Calculated properties

Tl$_2$SrSe$_2$ (R$\bar{3}$m), temperature: 300
functional: r2SCAN+rVV10
c-axis κ$_{lat}$ at 300 K from first-principles Boltzmann transport (r²SCAN): 0.98 W m-1 K-1

Al$_2$TeO$_6$ (P4$_2$/mnm), temperature: 300
functional: r²SCAN
c-axis κ$_{lat}$ at 300 K from first-principles Boltzmann transport (r²SCAN): 36.06 W m-1 K-1